First-principles data

Compound	Symmetry	System	Functional	Maximum PF/τ at room temperature [×10¹⁰ W/(m K² s)]	Maximum PF/τ at 600 K [×10¹⁰ W/(m K² s)]	Maximum PF/τ at 900 K [×10¹⁰ W/(m K² s)]
Li2CdSn	F-43m, #216	holes	HSE06 + SOC	6.4	20	39